{"formula": "hexagonal PdCu3", "sg": "P63/mmc", "xc": "PBEsol", "unit cell volume [Å³]": 97.58, "number of atoms in the cell": 8}
{"formula": "SiGe", "sg": "P21/m", "xc": "PBEsol", "conventional cell volume [Å³]": 170.4, "number of formula units Z": 4}
{"formula": "trigonal PdAuTl2", "sg": "P-3m1", "xc": "r2SCAN", "cell volume V (4 atoms) [Å³]": 92.44, "volume per atom [Å³]": 23.11}
{"formula": "orthorhombic Cr8GaGe3C4", "sg": "Pmm2", "xc": "r2SCAN", "cell volume (Z = 1) [Å³]": 187.0}
{"formula": "monoclinic Y2TaSbO8", "sg": "P2", "xc": "PBE", "cell volume V [Å³]": 152.9, "number of atoms in the cell": 12}
{"formula": "rhombohedral GeSi3", "sg": "R-3", "xc": "GFN1-xTB (tight binding)", "unit cell volume (hexagonal axes, 24 atoms) [Å³]": 498.7}
{"formula": "AgOCN", "sg": "P21/m", "xc": "r2SCAN+D4", "conventional cell volume [Å³]": 114.0, "number of formula units Z": 2}
{"formula": "orthorhombic RuPtS4", "sg": "Cmmm", "xc": "PBEsol", "conventional cell volume (12 atoms) [Å³]": 210.0}
{"formula": "trigonal Ba2SeH2", "sg": "P-3m1", "xc": "mBEEF", "volume of the conventional unit cell [Å³]": 140.7, "number of formula units Z": 1}
{"formula": "monoclinic Sr4Ta2O9", "sg": "P21/c", "xc": "r2SCAN", "volume of the conventional unit cell [Å³]": 861.0, "number of atoms in the cell": 60}
{"formula": "trigonal TaMoN", "sg": "P3m1", "xc": "PET-OMAD-S (machine-learned potential)", "unit cell volume [Å³]": 37.64, "number of atoms in the cell": 3}
{"formula": "tetragonal YHfIr2", "sg": "P4/mmm", "xc": "HSEsol", "unit-cell volume (4 atoms) [Å³]": 72.77}
{"formula": "tetragonal In3GaAs4", "sg": "I4/mmm", "xc": "PBEsol", "conventional cell volume [Å³]": 347.5, "number of atoms in the cell": 16}
{"formula": "L21 Ru2VGe", "xc": "PBEsol", "unit cell volume [Å³]": 211.0, "number of formula units Z": 4, "volume per atom [Å³]": 13.19}
{"formula": "trigonal Mg2Hg3Zn3S8", "sg": "P3m1", "xc": "HSE06", "unit cell volume [Å³]": 365.5, "number of atoms in the cell": 16}
{"formula": "monoclinic Pt2SnGeSe2", "sg": "P21", "xc": "HSE06", "unit-cell volume [Å³]": 233.9, "number of formula units Z": 2}